Simulation summary

r2SCAN+rVV10 gives BaMg3ZnTe5 (P213) a unit cell volume (40 atoms) of 1348 Å³.

HSE06 hybrid DFT gives CdN4H8Cl2 (C2/m) a unit cell volume of 324.2 Å³, a number of formula units Z of 2 and a volume per atom of 10.81 Å³.

r2SCAN meta-GGA gives LiHf4InC2 (P-6m2, no. 187) a unit cell volume (Z = 1) of 143.5 Å³.

r2SCAN meta-GGA predicts that ZrNi6P4 (P-6m2, no. 187) has a unit cell volume of 130.6 Å³ and a number of atoms in the cell of 11.

DFT (PBE) predicts that Ca4PAsI2 (C2/m, no. 12) has a unit cell volume of 492.9 Å³ and a number of atoms in the cell of 16.

DFT (PBE) gives BaSrCrBiSe6 (F-43m, no. 216) a unit cell volume (40 atoms) of 1165 Å³.

DFT (PBE) predicts that Pt13Ga5 (C2/m, no. 12) has a unit cell volume (Z = 2) of 553.3 Å³.

r2SCAN meta-GGA gives HfMn2 (P63/mmc, no. 194) a unit cell volume of 190.1 Å³, a number of atoms in the cell of 12 and a volume per atom of 15.84 Å³.

PET-OMat-S (machine-learned potential) gives CaRhSn2 (P21/m, no. 11) a unit cell volume (8 atoms) of 182.8 Å³ and a volume per atom of 22.85 Å³.

DFT-LDA gives bronze-phase TiO2 a unit cell volume of 277.4 Å³ and a number of atoms in the cell of 24.

vdW-DF3-opt2 gives Mg2PdO4 (Cmmm, no. 65) a unit cell volume (Z = 2) of 153.8 Å³.

r2SCAN+rVV10 gives Al3V(OH)12 (R-3, no. 148) a unit cell volume (hexagonal axes) of 584.6 Å³, a number of formula units Z of 3 and a volume per atom of 6.960 Å³.

DFT (PBE) gives TaS (P-6m2, no. 187) a unit cell volume (2 atoms) of 31.03 Å³ and a volume per atom of 15.52 Å³.

SevenNet-0 (machine-learned potential) predicts that NiVO4 (C2/m, no. 12) has a unit cell volume of 283.6 Å³, a number of atoms in the cell of 24 and a volume per atom of 11.82 Å³.

DFT-LDA predicts that B2 AuZn has a unit cell volume of 29.81 Å³ and a number of atoms in the cell of 2.

PET-OMat-S (machine-learned potential) gives GeSi5 (I-4m2, no. 119) a unit cell volume (Z = 2) of 250.6 Å³.

r2SCAN meta-GGA predicts that SrPdSb2O6 (R3, no. 146) has a unit cell volume (hexagonal axes, Z = 3) of 458.0 Å³.

DFT (PBE) gives LaPd2Cu (Cmcm, no. 63) a unit cell volume of 308.8 Å³ and a number of formula units Z of 4.

r2SCAN meta-GGA predicts that Sc4NiPt3 (Im-3m, no. 229) has a unit cell volume of 276.3 Å³, a number of formula units Z of 2 and a volume per atom of 17.27 Å³.

r2SCAN+rVV10 predicts that Cs2Tl3I5Br2 (Amm2, no. 38) has a unit cell volume (24 atoms) of 1045 Å³.

rVV10 predicts that YRuZn4 (F-43m) has a unit cell volume (Z = 4) of 385.7 Å³.

r2SCAN meta-GGA gives NaZr6C2 (R-3m, no. 166) a unit cell volume (hexagonal axes, 54 atoms) of 1102 Å³.

HSE06 hybrid DFT predicts that Na4CsI5 (Immm) has a unit cell volume of 797.1 Å³ and a number of atoms in the cell of 20.

HSE06 hybrid DFT gives zincblende GaP a unit cell volume of 163.4 Å³ and a number of formula units Z of 4.

r2SCAN meta-GGA gives K2PtAs2 (Cmcm, no. 63) a unit cell volume (Z = 4) of 562.6 Å³ and a volume per atom of 28.13 Å³.

r2SCAN+rVV10 predicts that CuPt-ordered GaAlAs2 (R3m, no. 160) has a unit cell volume (hexagonal axes) of 271.3 Å³, a number of formula units Z of 3 and a volume per atom of 22.61 Å³.

r2SCAN meta-GGA predicts that YRu2Si2 (I4/mmm, no. 139) has a unit cell volume of 165.6 Å³ and a number of atoms in the cell of 10.

r2SCAN meta-GGA predicts that WOsB4 (P-6m2, no. 187) has a unit cell volume of 55.44 Å³ and a number of formula units Z of 1.

revPBE+D3 gives Rb2Zn3(SeO3)4 (P21/c) a unit cell volume (Z = 4) of 1488 Å³.

r2SCAN meta-GGA predicts that BaSrTlTaO6 (F-43m) has a unit cell volume of 586.9 Å³ and a number of formula units Z of 4.

PET-OMat-S (machine-learned potential) predicts that Zn5S4Se (I-4m2) has a unit cell volume of 417.1 Å³, a number of formula units Z of 2 and a volume per atom of 20.85 Å³.

r2SCAN meta-GGA predicts that UAs2 (P4/nmm) has a unit cell volume of 131.8 Å³, a number of formula units Z of 2 and a volume per atom of 21.96 Å³.